Simulation summary

r2SCAN run on ZrIrBi (F-43m) finished: Poisson's ratio (Hill) = 0.312, longitudinal sound speed in the polycrystalline material = 4.344 km/s, transverse wave speed cT in a polycrystalline solid = 2.270 km/s, θD from elastic constants = 268.5 K
r2SCAN run on HfO2 (P42/nmc), for T = 300 K finished: κ_lat (a axis) = 4.1 W/(m K), lattice thermal conductivity along [010] = 4.1 W/(m K), lattice thermal conductivity along the c axis = 3.4 W/(m K) [measured: HfO2 (monoclinic, P21/c): thermal conductivity = 1.14 W/(m K); HfO2 (phase not stated): thermal conductivity = 1.73 W/(m K) (ceramic)]
r2SCAN run on Sc4GaBiN (Cmcm) finished: Sc 3d orbital occupancy per atom = 1.7, DOS-weighted average of E − EF over occupied Sc 3d states = -2.41 eV, Ga 4s orbital occupancy per atom = 1.3, DOS-weighted average of E − EF over occupied Ga 4s states = -6.43 eV, Ga 4p orbital occupancy per atom = 2.8, DOS-weighted average of E − EF over occupied Ga 4p states = -1.66 eV
r²SCAN+rVV10 run on Sr2Hf3S8 (C2/m) finished: dω/dP of the highest-frequency phonon = 5.5 cm-1/GPa, mode Grüneisen parameter of the highest-frequency phonon = 0.88, lowest mode gamma of vibrations at 50 cm-1 or higher = 0.1, bulk modulus B = 58 GPa
r2SCAN run on TbCuPb (P63mc) finished: G = 51.3 GPa, elastic modulus = 126 GPa, Poisson's ratio = 0.23, ρ = 10.6 g/cm3, bulk modulus −V(∂P/∂V) = 77.1 GPa, elastic anisotropy index Aᵁ = 0.16
r²SCAN+rVV10 run on amorphous Ga26Ge12Te62 (remark: a learned potential made the glass) finished: optical relative permittivity ε_opt = 11.9, static dielectric constant = 18.4
r²SCAN+U run on TlGaNpBr6 (P42nm) finished: Bader volume averaged over Tl sites = 33.5 Å3, Bader volume averaged over Ga sites = 25.3 Å3, Bader volume averaged over Np sites = 19.8 Å3, Bader volume averaged over Br sites = 42.0 Å3
HSE06 run on EuY2O4I (P4/mmm), lattice parameters set to EuSb2O4I values finished: largest local magnetic moment (spin contribution) = 5.988 μB
r²SCAN+rVV10 run on monoclinic CuAl (11-2)/hexagonal NiAs (10-10) interface finished: work of separation (WoS) = 1.99 J/m2, closest atomic contact across the interface = 2.39 Å, work function of CuAl minus that of NiAs = -0.708 eV
BLYP run on NbNiCuIn (F-43m) finished: lowest zone-centre optic mode frequency (negative when imaginary) = 124.2 cm-1
PBEsol run on In3AlP4 (I-42m), (100) in-plane biaxial strain of -1.6% finished: V/N = 23.6 A^3/atom
r²SCAN+D3(BJ)-ATM run on Cs2KRbTe2 (P-4m2) finished: static k value = 5.9
r2SCAN run on TiRh6In5 (Cmmm) finished: mean imaginary part of the interband dielectric function from 800 to 2500 nm = 26
HSE06 with spin–orbit coupling run on Sr2TiO4 (P21/c), hole-type charge carriers (remark: The holes are so heavy that they may hop rather than move in bands, which the calculation assumes) finished: maximum power factor divided by relaxation time at 300 K = 7.2 ×10¹⁰ W/(m K² s)
r2SCAN run on LaMgGa (Pnma) finished: Ga 4p orbital occupancy per atom = 2.9, DOS-weighted average of E − EF over occupied Ga 4p states = -1.56 eV
revTPSS run on CeIr2 (Fd-3m) finished: ΔHf = -0.70 eV/atom